{"compound": "Sr₃TaAs₃O", "space_group": "Pnma", "method": "hybrid DFT (HSE06)", "unit-cell volume [Å³]": 897.3, "number of formula units Z": 4}